First-principles data

MnEu2H6 (space group P-3m1, No. 164) by MACE-MPA-0 (machine-learned potential) -> volume of the unit cell 92.46 Å³, number of atoms in the cell 9
TiSi3Ge4 (space group P-43m, No. 215) by GGA-PBE -> volume of the unit cell 185.9 Å³, number of atoms in the cell 8
Zr2Zn2GaAl (space group P-6m2) by GGA-PBEsol -> unit cell volume 101.1 Å³, number of formula units Z 1
Au3Cs2 (space group R-3m, No. 166) by r2SCAN+rVV10 -> unit cell volume (hexagonal axes, 15 atoms) 494.5 Å³, volume per atom 32.97 Å³